First-principles data

Formula, Symmetry, Theory, Result
Rb₂NbF₆, "P3̄m1, no. 164", DFT (r2SCAN), Rb 4p electron count per atom (filled states) 6.0; centre of gravity of the occupied Rb 4p states with respect to the top of the valence band -11.59 eV; Nb 4d electron count per atom (filled states) 2.5; centre of gravity of the occupied Nb 4d states with respect to the top of the valence band -5.68 eV; F 2p electron count per atom (filled states) 5.6; centre of gravity of the occupied F 2p states with respect to the top of the valence band -6.38 eV
RhAuBi₄, "C2/c, no. 15", r²SCAN+rVV10, Rh 4d electron count per atom (filled states) 8.5; mean energy of the filled rhodium 4d states measured from the Fermi level -2.79 eV; Au 5d electron count per atom (filled states) 9.7; mean energy of the filled gold 5d states measured from the Fermi level -4.65 eV; Bi 6s electron count per atom (filled states) 1.9; mean energy of the filled bismuth 6s states measured from the Fermi level -11.10 eV
Y₃IrPd₂Sn₃, "P6̄2m, no. 189", DFT (r2SCAN), Sn 5s electron count per atom (filled states) 1.3; mean energy of the filled tin 5s states measured from the Fermi level -7.72 eV; Sn 5p electron count per atom (filled states) 2.9; mean energy of the filled tin 5p states measured from the Fermi level -2.77 eV
Ca₂Ga₂Ge, "C2/m, no. 12", DFT (r2SCAN), Ge 4p electron count per atom (filled states) 3.2; mean energy of the filled germanium 4p states measured from the Fermi level -3.33 eV
Sr₂MnPt₃As₄, "P4̄m2, no. 115", DFT (r2SCAN), As 4p electron count per atom (filled states) 3.9; mean energy of the filled arsenic 4p states measured from the Fermi level -3.97 eV
La₆Ni₃Sn₁₄, "Pmm2, no. 25", DFT (r2SCAN), La 5d electron count per atom (filled states) 2.3; mean energy of the filled lanthanum 5d states measured from the Fermi level -2.38 eV; La 4f electron count per atom (filled states) 0.2; mean energy of the filled lanthanum 4f states measured from the Fermi level -1.41 eV; Ni 3d electron count per atom (filled states) 8.9; mean energy of the filled nickel 3d states measured from the Fermi level -2.09 eV
Ba₂Rh₃PdSb₄, "P4̄m2, no. 115", DFT (r2SCAN), Sb 5s electron count per atom (filled states) 1.6; mean energy of the filled antimony 5s states measured from the Fermi level -9.75 eV; Sb 5p electron count per atom (filled states) 3.6; mean energy of the filled antimony 5p states measured from the Fermi level -3.29 eV
ScRh₂Bi, "Fm3̄m, no. 225", DFT (r2SCAN), Sc 3d electron count per atom (filled states) 1.8; mean energy of the filled scandium 3d states measured from the Fermi level -2.83 eV; Rh 4d electron count per atom (filled states) 8.5; mean energy of the filled rhodium 4d states measured from the Fermi level -2.66 eV; Bi 6s electron count per atom (filled states) 1.6; mean energy of the filled bismuth 6s states measured from the Fermi level -12.36 eV